Computed values

r2SCAN+rVV10 gives orthorhombic Ba2BiMnSe5 (Cmc2_1) a spontaneous magnetization of 0.18 T and a spin polarization at the Fermi level of 100 %.

r2SCAN predicts that rhombohedral In5P2As2Sb (R3m) has a calculated bandgap energy of 0.0 eV.

r2SCAN+D3(BJ) gives a two-dimensional (2D) nanosheet of monoclinic MoVTe4 (Cm) (3 layers) a cleavage energy Ecl of 0.6 J m⁻².

HSE06+D3(BJ) gives trigonal ZrP2O6F2 (P-3m1) an electron band mass of 1.06 m_e.

r2SCAN predicts that orthorhombic CsCuHfS3 (Cmcm) has a mass density of 5.47 g/cm3, a ΔE vs. competing phases of -87 meV/atom and an energy of cohesion of 4.79 eV/atom.

r2SCAN gives cubic Sr3NF3 (Pm-3m) a B0 of 65 GPa.

r2SCAN+rVV10 gives monoclinic Sr5As2 (C2/c) an energy of cohesion of 3.18 eV/atom and a mass density of 3.82 g/cm3.

r2SCAN predicts that rhombohedral Y2Au3Sn2 (R-3m) has a number of 5p electrons per tin atom in filled states of 3.1 and an occupied Sn 5p band centre relative to EF of -3.29 eV.